DFT results

1. Ni2RhZn [Cmmm]: r2SCAN+SOC spin magnetisation 0.24 T
2. GdPtSbO6 [P312]: r2SCAN+SOC spin magnetisation 0.69 T
3. Fe4Co8GaSi3 [R-3m]: r2SCAN+SOC spin magnetisation 1.51 T
4. MnNiGe [P-62m]: r2SCAN+SOC spin magnetisation 1.04 T